Simulation summary

r²SCAN+U ΔSCF, scaled to measurement run on orthorhombic SrYAl3O7 (strontium yttrium aluminum oxide) (Cmm2), site: Sr finished: est. first 4f-to-5d transition energy of Ce(III) in absorption = 3.56 eV
r²SCAN run on orthorhombic intermetallic Y2Ni2Sn(101) (Immm), a half layer of Y termination above Sn finished: electron work function = 3.66 eV